When Na_Zr in MAX-phase InNZr2 (1 out of 16) is calculated with r²SCAN, the lattice constant a is 3.307 Å, the lattice constant c is 14.85 Å, the mean distance from the doped site to its 3 nearest neighbours is 2.432 Å and the change in volume per atom is 0.613 %.